Crystal & Space group & Method & Unit cell volume (Z = 8) [Å³] & Volume per atom [Å³] \\
\hline
AlNi$_2$ & #227 & PBEsol & 283.0 & 11.79 \\